According to r2SCAN+rVV10, Pm-3m LaSn3(110) on Pbcn AlTaO4(010) (remark: this method failed a lab check: work of separation) has an interfacial work of separation of 0.87 J m⁻².

According to r2SCAN+rVV10, the Ge<sub>2</sub>Sb<sub>2</sub>Te<sub>5</sub>(0001) (P-3m1)/Al<sub>4</sub>C<sub>3</sub>(0001) (R-3m) interface has an interfacial work of separation of 0.364 J m⁻², a shortest nearest-neighbor distance across the interface of 3.15 angstrom and a potential step due to the interface dipole of 0.605 eV.

At the r2SCAN+rVV10 level, the ZrGe(110) (Pnma)/ScGe<sub>2</sub>(010) (Cmcm) interface shows an interfacial work of separation of 2.45 J m⁻², a shortest nearest-neighbor distance across the interface of 2.54 angstrom and a contact potential V<sub>c</sub> of -1.44 eV.

At the r2SCAN+rVV10 level, the HoNiSb(110) (F-43m)/PrScO<sub>3</sub>(100) (Pnma) interface shows an interfacial work of separation of 1.27 J m⁻², a shortest nearest-neighbor distance across the interface of 2.04 angstrom and a potential step due to the interface dipole of 0.46 eV.

According to r2SCAN+rVV10, the interface between Pt(001) and La<sub>2</sub>SiO<sub>5</sub>(−101) (remark: this method failed a lab check: a work of adhesion's change between two substrates) has an interfacial work of separation of 1.21 J m⁻², a work of adhesion (capped at twice the metal surface energy) of 1.21 J m⁻² and a contact angle of 121 deg.

According to r2SCAN+rVV10, the Al(111) (Fm-3m)/Si<sub>2</sub>N<sub>2</sub>O(010) (Cmc2<sub>1</sub>) interface, lattice match 3 (remark: this method failed a lab check: work of separation) has an interfacial work of separation of 1.69 J m⁻².

At the r2SCAN+rVV10 level, Fm-3m Au(111) on I41/amd TiO2(101), fit 2 (remark: this method failed a lab check: work of separation) shows an interfacial work of separation of 0.559 J m⁻².

At the r2SCAN+rVV10 level, the Al<sub>2</sub>O<sub>3</sub>(01-12) (R-3c)/BeS(110) (F-43m) interface shows an interfacial work of separation of 1.29 J m⁻², a shortest nearest-neighbor distance across the interface of 1.65 angstrom and a potential step due to the interface dipole of -1.83 eV.

According to r2SCAN+rVV10, the Al(100) (Fm-3m)/TaC(100) (Fm-3m) interface has an interfacial work of separation of 1.65 J m⁻², a shortest nearest-neighbor distance across the interface of 2.30 angstrom and a contact potential V<sub>c</sub> of 0.70 eV.

According to r2SCAN+rVV10, the AuZn(111) (Pm-3m)/Ta<sub>2</sub>N(0001) (P-31m) interface has an interfacial work of separation of 3.61 J m⁻², a shortest nearest-neighbor distance across the interface of 2.68 angstrom and a contact potential V<sub>c</sub> of -0.33 eV.

At the r2SCAN+rVV10 level, the RhF<sub>3</sub>(01-12) (R-3c)/MgV<sub>2</sub>O<sub>6</sub>(001) (C2/m) interface shows an interfacial work of separation of 1.41 J m⁻², a shortest nearest-neighbor distance across the interface of 1.85 angstrom and a potential step due to the interface dipole of 1.90 eV.

According to r2SCAN+rVV10, the Ba<sub>2</sub>In<sub>2</sub>O<sub>5</sub>(100) (Ima2)/Ba<sub>3</sub>MgNb<sub>2</sub>O<sub>9</sub>(10-12) (P-3m1) interface has an interfacial work of separation of 1.73 J m⁻², a shortest nearest-neighbor distance across the interface of 2.01 angstrom and a potential step due to the interface dipole of 0.89 eV.

According to r2SCAN+rVV10, the Al<sub>2</sub>O<sub>3</sub>(01-12) (R-3c)/CdCN<sub>2</sub>(01-12) (R-3m) interface has an interfacial work of separation of 1.04 J m⁻², a shortest nearest-neighbor distance across the interface of 1.98 angstrom and a potential step due to the interface dipole of 0.996 eV.

At the r2SCAN+rVV10 level, the Ir<sub>2</sub>Si(001) (Pnma)/AgGaS<sub>2</sub>(110) (I-42d) interface (remark: this method failed a lab check: work of separation) shows an interfacial work of separation of 1.62 J m⁻².

According to r2SCAN+rVV10, Pnma Na2S5(110) on P63/mmc MoSe2(0001) has an interfacial work of separation of 0.204 J m⁻², a shortest nearest-neighbor distance across the interface of 3.03 angstrom and a potential step due to the interface dipole of -0.281 eV.

At the r2SCAN+rVV10 level, the V<sub>2</sub>AlC(0001) (P6<sub>3</sub>/mmc)/CaNb<sub>2</sub>O<sub>4</sub>(010) (Pbcm) interface (remark: this method failed a lab check: work of separation) shows an interfacial work of separation of 1.13 J m⁻².

At the r2SCAN+rVV10 level, the interface between Pt(111) and Pt<sub>2</sub>Si(101) shows an interfacial work of separation of 3.02 J m⁻², a work of adhesion (capped at twice the metal surface energy) of 3.02 J m⁻², a contact angle of 64 deg and an interfacial spacing d of 2.15 angstrom.

At the r2SCAN+rVV10 level, the MgAg(100) (Pm-3m)/Cu<sub>2</sub>WS<sub>4</sub>(001) (I-42m) interface (remark: this method failed a lab check: work of separation) shows an interfacial work of separation of 0.734 J m⁻².

According to r2SCAN+rVV10, F-43m CdTe(110) on Fm-3m CaF2(110) has an interfacial work of separation of 0.252 J m⁻², a shortest nearest-neighbor distance across the interface of 2.35 angstrom and a potential step due to the interface dipole of 1.49 eV.

According to r2SCAN+rVV10, the NbSi<sub>2</sub>(10-11) (P6<sub>2</sub>22)/ScSe(100) (Fm-3m) interface has an interfacial work of separation of 1.56 J m⁻², a shortest nearest-neighbor distance across the interface of 2.61 angstrom and a contact potential V<sub>c</sub> of 1.46 eV.

According to r2SCAN+rVV10, the SnO<sub>2</sub>(110) (P4<sub>2</sub>/mnm)/CrSBr(001) (Pmmn) interface has an interfacial work of separation of 0.250 J m⁻², a shortest nearest-neighbor distance across the interface of 3.04 angstrom and a potential step due to the interface dipole of 0.103 eV.

According to r2SCAN+rVV10, I-4 ZnGa2S4(100) on Pmc21 AlInN2(010) [wurtzite (10-10)] has an interfacial work of separation of 0.91 J m⁻², a shortest nearest-neighbor distance across the interface of 1.77 angstrom and a potential step due to the interface dipole of 1.58 eV.

According to r2SCAN+rVV10, the CaBr<sub>2</sub>(100) (Pnnm)/Ba<sub>2</sub>OTe(001) (P4/nmm) interface has an interfacial work of separation of 0.14 J m⁻², a shortest nearest-neighbor distance across the interface of 3.53 angstrom and a potential step due to the interface dipole of -0.09 eV.

At the r2SCAN+rVV10 level, the Cu(111) (Fm-3m)/WN(0001) (P-6m2) interface, lattice match 2 shows an interfacial work of separation of 4.70 J m⁻², a shortest nearest-neighbor distance across the interface of 2.47 angstrom and a contact potential V<sub>c</sub> of -0.329 eV.

At the r2SCAN+rVV10 level, the ZnO(10-10) (P6<sub>3</sub>mc)/RbNdO<sub>2</sub>(0001) (R-3m) interface shows an interfacial work of separation of 0.45 J m⁻², a shortest nearest-neighbor distance across the interface of 2.83 angstrom and a potential step due to the interface dipole of 2.99 eV.

At the r2SCAN+rVV10 level, the Ta<sub>2</sub>B(001) (I4/mcm)/BaZrO<sub>3</sub>(100) (Pm-3m) interface (remark: this method failed a lab check: work of separation) shows an interfacial work of separation of 2.60 J m⁻².

At the r2SCAN+rVV10 level, the CdS(110) (F-43m)/CuGaS<sub>2</sub>(110) (I-42d) interface shows an interfacial work of separation of 0.519 J m⁻², a shortest nearest-neighbor distance across the interface of 2.36 angstrom and a potential step due to the interface dipole of -0.213 eV.

According to r2SCAN+rVV10, the HoRh(111) (Pm-3m)/AlAs(100) (F-43m) interface, lattice match 3 (remark: this method failed a lab check: work of separation) has an interfacial work of separation of 2.93 J m⁻².

At the r2SCAN+rVV10 level, the Pt(111) (Fm-3m)/LaAlO<sub>3</sub>(0001) (R-3c) interface (remark: this method failed a lab check: work of separation) shows an interfacial work of separation of 1.02 J m⁻².

According to r2SCAN+rVV10, the PbClF(001) (P4/nmm)/Al<sub>2</sub>O<sub>3</sub>(100) (C2/m) interface has an interfacial work of separation of 0.324 J m⁻², a shortest nearest-neighbor distance across the interface of 2.80 angstrom and a potential step due to the interface dipole of -0.306 eV.

According to r2SCAN+rVV10, the Ta<sub>2</sub>AlC(0001) (P6<sub>3</sub>/mmc)/CoB(001) (Pnma) interface has an interfacial work of separation of 6.96 J m⁻², a shortest nearest-neighbor distance across the interface of 2.39 angstrom and a contact potential V<sub>c</sub> of -0.0564 eV.

At the r2SCAN+rVV10 level, the Cr<sub>3</sub>C<sub>2</sub>(101) (Pnma)/LaAsTe(101) (Pnma) interface (remark: this method failed a lab check: work of separation) shows an interfacial work of separation of 2.05 J m⁻².